Computed values

Formula	Symmetry	System	Functional	Remark	Result	expt.
tetragonal WTiC	I$\bar{4}$m2, no. 119	-	PET-OMAD-S (machine-learned potential)	-	heat of formation -0.41 eV/atom	-
orthorhombic YBC	Cmcm, no. 63	-	rev-vdW-DF2	-	net magnetic moment μ 0.00 μB/atom	-
3C-SiC	F-43m	-	DFT (PBEsol)	-	a 4.357 angstrom; density ρ 3.221 g/cm3; mean distance to the closest neighbouring atom 1.886 angstrom; minimum distance from C to its nearest neighbors 1.886 angstrom; longest C bond length in the first coordination shell 1.886 angstrom	a = 4.37 Å (zincblende), density = 3.22 g/cm³ (3C, 300 K)
rhombohedral BiMnSbTe$_{4}$	R3m, no. 160	ultrathin sheet, layer count 1	DFT (LDA)	-	cleavage energy E$_{cl}$ 0.28 J/m²	-
monoclinic Ni$_{3}$MgTb$_{3}$Li	Cm, no. 8	-	DFT (PBEsol)	-	volume 19.9 A^3/atom	-
monoclinic Zn$_{2}$Si$_{2}$O$_{11}$P$_{2}$	C2, no. 5	-	DFT (r2SCAN)	-	volume 14.3 A^3/atom	-
monoclinic Ga$_{3}$Na$_{3}$S$_{4}$	C2/m, no. 12	-	DFT (r2SCAN)	-	density ρ 3.15 g/cm3; formation energy with respect to competing phases 102 meV atom⁻¹; cohesive energy 3.32 eV/atom	-
trigonal Zr$_{2}$P$_{2}$S	P$\bar{3}$m1, no. 164	-	DFT (PBEsol)	doubtful: it relaxed to a cell whose proportions differ from the given one's by over 8%; without LO-TO splitting	ω$_{max}$(Γ) 333 cm^-1	-
orthorhombic Al$_{4}$PdLa	Pmma, no. 51	-	DFT (r2SCAN)	-	density ρ 5.03 g/cm3; cohesive energy 4.30 eV/atom; DOS at E$_{F}$ 0.45 per eV per atom	-
tetragonal In$_{5}$Tl$_{3}$Se$_{8}$	P422, no. 89	-	r2SCAN+rVV10	-	effective mass of electrons 0.43 m₀	-
tetragonal Th$_{2}$SiAs$_{3}$	P$\bar{4}$m2, no. 115	-	DFT (r2SCAN)	-	volume 24.0 A^3/atom	-
B2 RuSi	-	-	DFT (PBEsol)	-	a 2.910 angstrom; density ρ 8.703 g/cm3; mean distance to the closest neighbouring atom 2.520 angstrom	a = 2.909 Å (CsCl type), density = 8.5 g/cm³ (β, B2)
trigonal As$_{2}$O$_{3}$	P321, no. 150	-	r2SCAN+D4	-	heat of formation -1.21 eV/atom	As2O3 (phase not stated): formation enthalpy = -157 kcal/mol, or -1.362 eV/atom (298 K)
orthorhombic Cr$_{2}$O$_{3}$F	Pmc2$_{1}$, no. 26	-	PBE+U	-	density ρ 4.24 g/cm3; DOS at E$_{F}$ 0.09 per eV per atom	-
cubic SnNi$_{2}$Ag	Fm$\bar{3}$m, no. 225	-	DFT (PBEsol)	without LO-TO splitting	ω$_{max}$(Γ) 211 cm^-1	-
cubic KCs$_{3}$H$_{4}$	I$\bar{4}$3m, no. 217	-	r2SCAN+rVV10	-	volume 25.4 A^3/atom	-
CuGaO2, doped with 10^17.1 cm⁻³ Mg, grown at 1100 °C with anion share 0.62 and copper share 1	-	-	VASP (PBEsol)	-	acceptor transition level relative to the VBM 0.452 eV; common logarithm of the compensating charge per cubic centimetre 17.46	-
orthorhombic TaBiS$_{3}$	Pma2, no. 28	-	r2SCAN+rVV10	-	heat of formation -0.84 eV/atom	-
Hf3PdPt2Sn3	P3m1	-	hybrid DFT (HSE06)	-	calculated E$_{g}$^dir 1.80 eV	-
rhombohedral ScBiO$_{3}$	R3c, no. 161	-	DFT (r2SCAN)	-	heat of formation -2.54 eV/atom	-
CuPt-ordered Ga$_{2}$AsP	-	gap: HSE06, wavelength: 589, thickness: 500	r2SCAN+rVV10	-	calculated E$_{P}$ at the smallest direct gap 2.54 eV	-
wurtzite AlSb	P63mc	-	the study of doping limits (r2SCAN, against HSE06's band edges)	-	p-type doping limit above the VBM -0.73 eV; n-type Fermi-level pinning position below the conduction band edge -0.09 eV	-
rhombohedral MgY$_{2}$CBr$_{4}$	R$\bar{3}$m, no. 166	temperature: 300	Boltzmann equation in r2SCAN+rVV10	-	average lattice thermal conductivity at 300 K from the Boltzmann transport equation with r2SCAN 5.15 W m⁻¹ K⁻¹; lowest directional κ$_{L}$ at 300 K (r2SCAN, phonon BTE) 0.53 W m⁻¹ K⁻¹; mean relative phonon linewidth at 300 K (dispersion-corrected r2SCAN) 2.1 %; off-diagonal share of the lattice thermal conductivity at 300 K from r2SCAN Boltzmann transport 2 %	-
orthorhombic VSiCSn	Pmm2, no. 25	-	DFT (PBE)	not the ground state	spin polarization near E$_{F}$ 3.52 %; maximum local spin moment 1.359 μB	-
WMoS4	P-6m2	start: r²SCAN	derived from G0W0@r2SCAN	-	distance of the one-shot GW band gap from 1.7 eV 0.01 eV	-
trigonal ScAgP$_{2}$Se$_{6}$	P$\bar{3}$1c, no. 163	-	HSEsol	-	volume 24.6 A^3/atom	-
MoB2O6	Pmn21	-	PET-MAD, quasi-harmonic to first order (on a structure that the potential relaxed and DFT didn't)	-	average linear thermal expansion coefficient at 300 K (machine-learning potential) 33.7 ppm/K; α$_{a}$(300 K) from a machine-learned interatomic potential 72.5 ppm/K; MLIP-predicted axial thermal expansion coefficient α$_{b}$ at 300 K 7.9 ppm/K; thermal expansion coefficient along the c axis at 300 K from a machine-learned potential 20.7 ppm/K	-
tetragonal TaYO$_{4}$	P$\bar{4}$m2, no. 115	6 GPa	DFT (PBE)	-	hole effective mass m$_{h}$* harmonically averaged over directions 1.299 m₀	-
tetragonal Al$_{5}$Mo$_{3}$	P4/mmm, no. 123	-	DFT (r2SCAN)	-	lowest zone-centre optic mode frequency (negative when imaginary) 99.50 cm^-1	-
rock-salt ZrN	-	-	DFT (PBEsol)	-	density ρ 7.409 g/cm3; mean distance to the closest neighbouring atom 2.276 angstrom; a 4.552 angstrom; mean bond length between the Zr site and its 6 nearest neighbours 2.276 angstrom	density = 7.32 g/cm³ (theoretical density), a = 4.56 Å (cubic, 298 K)
orthorhombic SrTlPS$_{4}$	Pnma, no. 62	-	r2SCAN+rVV10	-	heat of formation -1.09 eV/atom	-
orthorhombic Pt$_{2}$MoSi$_{3}$	Pmc2$_{1}$, no. 26	-	DFT (PBE)	-	calculated band-gap energy 0.00 eV	-